First-principles data

Sr3Mn2WO9 (P-3m1, trigonal) by r²SCAN+U → mean Bader basin volume (Sr) 15.8 Å³, mean Bader basin volume (Mn) 7.5 Å³, mean Bader basin volume (W) 8.2 Å³, mean Bader basin volume (O) 12.6 Å³
BiSn2Te4 (Fdd2, orthorhombic) by r²SCAN+rVV10 → mean Bader basin volume (Bi) 26.8 Å³, mean Bader basin volume (Sn) 24.5 Å³, mean Bader basin volume (Te) 41.3 Å³
Li3GeF7 (Cm, monoclinic) by r²SCAN → mean Bader basin volume (Li) 3.3 Å³, mean Bader basin volume (Ge) 5.4 Å³, mean Bader basin volume (F) 15.9 Å³
LaMn5Si3 (Cmcm, orthorhombic) by r²SCAN → mean Bader basin volume (La) 22.3 Å³, mean Bader basin volume (Mn) 13.5 Å³, mean Bader basin volume (Si) 20.1 Å³
calcite-type scandium borate by r²SCAN → mean Bader basin volume (Sc) 8.4 Å³, mean Bader basin volume (B) 1.5 Å³, mean Bader basin volume (O) 13.4 Å³
Ba8RhP3Cl4 (R-3m, rhombohedral) by r²SCAN+rVV10 → mean Bader basin volume (Ba) 29.6 Å³, mean Bader basin volume (Rh) 39.2 Å³, mean Bader basin volume (P) 41.8 Å³, mean Bader basin volume (Cl) 36.4 Å³
BiTi8O7 (Cmmm, orthorhombic) by r²SCAN → mean Bader basin volume (Bi) 30.6 Å³, mean Bader basin volume (Ti) 11.1 Å³, mean Bader basin volume (O) 11.3 Å³
C15H11NO4 (P-1) by r²SCAN+rVV10 → mean Bader basin volume (C) 9.9 Å³, mean Bader basin volume (H) 5.2 Å³, mean Bader basin volume (O) 16.6 Å³, mean Bader basin volume (N) 13.2 Å³
Mn3C (Cmcm) by r²SCAN → mean Bader basin volume (Mn) 10.9 Å³, mean Bader basin volume (C) 9.8 Å³
ScHf2Cu4Ge4 (Immm) by r²SCAN → mean Bader basin volume (Sc) 11.5 Å³, mean Bader basin volume (Hf) 14.4 Å³, mean Bader basin volume (Cu) 13.3 Å³, mean Bader basin volume (Ge) 19.3 Å³
La2CoScO6 (Fm-3m, cubic) by r²SCAN+U → mean Bader basin volume (La) 17.9 Å³, mean Bader basin volume (Co) 6.7 Å³, mean Bader basin volume (Sc) 7.4 Å³, mean Bader basin volume (O) 11.5 Å³
VAsO4 (P21/c, monoclinic) by r²SCAN → mean Bader basin volume (V) 8.5 Å³, mean Bader basin volume (As) 7.4 Å³, mean Bader basin volume (O) 13.4 Å³
Na6PbBr8 (Fm-3m) by r²SCAN+rVV10 → mean Bader basin volume (Na) 9.6 Å³, mean Bader basin volume (Pb) 24.4 Å³, mean Bader basin volume (Br) 41.7 Å³
Ca2PdAl3 (R-3m, rhombohedral) by r²SCAN → mean Bader basin volume (Ca) 14.0 Å³, mean Bader basin volume (Pd) 29.1 Å³, mean Bader basin volume (Al) 21.1 Å³
AgSb4Se7 (P-3m1, trigonal) by r²SCAN+rVV10 → mean Bader basin volume (Ag) 18.4 Å³, mean Bader basin volume (Sb) 21.9 Å³, mean Bader basin volume (Se) 29.1 Å³
Cu2V2O7 (P-1) by r²SCAN → mean Bader basin volume (Cu) 10.0 Å³, mean Bader basin volume (V) 7.5 Å³, mean Bader basin volume (O) 14.1 Å³
Ag2FeScO4 (P-3m1, trigonal) by r²SCAN+U → mean Bader basin volume (Ag) 19.3 Å³, mean Bader basin volume (Fe) 8.0 Å³, mean Bader basin volume (Sc) 8.1 Å³, mean Bader basin volume (O) 12.6 Å³
Nb4FeNi (P4/mcc, tetragonal) by r²SCAN → mean Bader basin volume (Nb) 16.3 Å³, mean Bader basin volume (Fe) 14.6 Å³, mean Bader basin volume (Ni) 14.5 Å³
Nb14VW (P4/mmm) by r²SCAN → mean Bader basin volume (Nb) 17.6 Å³, mean Bader basin volume (V) 14.3 Å³, mean Bader basin volume (W) 21.2 Å³
YSc2Zn (Immm, orthorhombic) by r²SCAN → mean Bader basin volume (Y) 19.9 Å³, mean Bader basin volume (Sc) 18.7 Å³, mean Bader basin volume (Zn) 32.3 Å³
WAlB4 (Immm) by r²SCAN → mean Bader basin volume (W) 12.9 Å³, mean Bader basin volume (Al) 4.0 Å³, mean Bader basin volume (B) 8.6 Å³
Rb2PdBr2Cl2 (Cmmm, orthorhombic) by r²SCAN+rVV10 → mean Bader basin volume (Rb) 27.2 Å³, mean Bader basin volume (Pd) 23.2 Å³, mean Bader basin volume (Br) 38.2 Å³, mean Bader basin volume (Cl) 31.3 Å³
Sc10Ga3Bi3 (P-62m) by r²SCAN → mean Bader basin volume (Sc) 14.7 Å³, mean Bader basin volume (Ga) 33.7 Å³, mean Bader basin volume (Bi) 37.8 Å³
Cs2KTlO3 (C2/m, monoclinic) by r²SCAN+rVV10 → mean Bader basin volume (Cs) 33.5 Å³, mean Bader basin volume (K) 19.6 Å³, mean Bader basin volume (Tl) 20.6 Å³, mean Bader basin volume (O) 18.4 Å³